DFT results

We ran r2SCAN on Li2PtO2 [Immm] and found that its cell volume V (Z = 2) is 104.4 Å³. When Cs3K3H4F2 [C2] is calculated with r2SCAN, the cell volume V is 621.5 Å³, the number of atoms in the cell is 24 and the volume per atom is 25.90 Å³.